With r2SCAN+rVV10, we obtain for amorphous Sn58In31Ge11 oxide (remark: a learned potential made the glass) a density of 6.440 g/cm^3, a modulus of elasticity of 114.182 GPa, an average coordination number of the cations of 5.678, an average bond length of 2.075 angstrom and a formation energy per atom (E_form) of -1.753 eV/atom.

Calculations on Cs5HBr4 (C2/m) with DFT-r2SCAN yield a density of 3.558 g/cm^3, an average nearest-neighbor distance of 3.508 angstrom, a cell length a of 16.82 angstrom, a b lattice parameter of 5.056 angstrom, a lattice parameter c of 12.42 angstrom and a lattice angle β of the conventional cell of 119.5 degrees.

With DFT-r2SCAN, we obtain for LaCu2Au4 (P42/ncm) a density of 13.69 g/cm^3, a formation energy ΔEcp relative to the most competing phases of 85 meV atom⁻¹, an atomisation energy per atom of 4.03 eV/atom and a DOS(EF) of 0.30 per eV per atom.

With DFT-r2SCAN, we obtain for Ba2PdO3 (Immm) a density of 6.78 g/cm^3, a formation energy ΔEcp relative to the most competing phases of -59 meV atom⁻¹ and an atomisation energy per atom of 4.97 eV/atom.

With DFT-r2SCAN, we obtain for La2WMoSb2O12 (P21) a density of 6.05 g/cm^3, a formation energy ΔEcp relative to the most competing phases of 61 meV atom⁻¹ and an atomisation energy per atom of 5.84 eV/atom.

With DFT-r2SCAN, we obtain for SnSi2O6 (C2/c) a density of 4.12 g/cm^3, a formation energy ΔEcp relative to the most competing phases of 51 meV atom⁻¹ and an atomisation energy per atom of 5.85 eV/atom.

Experiment gives BaTaS3 (P63/mmc) a density of 5.8 g/cm³ (hexagonal, BaVS3 type). Calculations on BaTaS3 (P63/mmc) with DFT-r2SCAN yield a density of 5.82 g/cm^3.

With r2SCAN+rVV10, we obtain for glassy 29.9In2O3-37.7SnO2-32.5SiO2 (mol%) (remark: a learned potential made the glass) a density of 5.701 g/cm^3, a modulus of elasticity of 105.926 GPa, an average coordination number of the cations of 5.341, an average bond length of 2.028 angstrom and a formation energy per atom (E_form) of -2.081 eV/atom.

With DFT-r2SCAN, we obtain for NaIn3S5 (Pbam) a density of 4.52 g/cm^3, a formation energy ΔEcp relative to the most competing phases of 3 meV atom⁻¹ and an atomisation energy per atom of 3.47 eV/atom.

Calculations on IrMoO5 (Cc) with r2SCAN+rVV10 yield a density of 7.76 g/cm^3, a formation energy ΔEcp relative to the most competing phases of 45 meV atom⁻¹, an atomisation energy per atom of 5.55 eV/atom and a DOS(EF) of 0.26 per eV per atom.

Calculations on Ca2LaScCu2Se6 (Pm) (1 + 1 superlattice) with DFT-HSE06 yield a density of 4.949 g/cm^3, an average nearest-neighbor distance of 2.678 angstrom, a cell length a of 8.333 angstrom, a b lattice parameter of 4.005 angstrom, a lattice parameter c of 8.896 angstrom and a lattice angle β of the conventional cell of 102.2 degrees.

Calculations on Ni2Be3Ge (P-3m1) with DFT-r2SCAN yield a density of 6.14 g/cm^3, a formation energy ΔEcp relative to the most competing phases of 149 meV atom⁻¹, an atomisation energy per atom of 4.28 eV/atom and a DOS(EF) of 0.25 per eV per atom.

Calculations on a-Fe41B23Co23Zr13 with DFT-r2SCAN (remark: a learned potential made the glass) yield a density of 7.359 g/cm^3 and a formation energy per atom (E_form) of -0.088 eV/atom.

With r2SCAN+rVV10, we obtain for NaMoAsS (Pm) a density of 5.20 g/cm^3 and an atomisation energy per atom of 4.06 eV/atom.

Calculations on glassy 95.3SiO2-4.7P2O5 (mol%) with r2SCAN+rVV10 (remark: a learned potential made the glass) yield a density of 2.259 g/cm^3, a modulus of elasticity of 66.162 GPa, an average coordination number of the cations of 4.005, an average bond length of 1.614 angstrom and a formation energy per atom (E_form) of -2.891 eV/atom.

Experimentally, YNbO4 (C2/c) has a density of 5.52 g/cm³. With DFT-r2SCAN, we obtain for fergusonite yttrium orthoniobate (C2/c) a density of 5.53 g/cm^3, a formation energy ΔEcp relative to the most competing phases of -113 meV atom⁻¹ and an atomisation energy per atom of 7.12 eV/atom.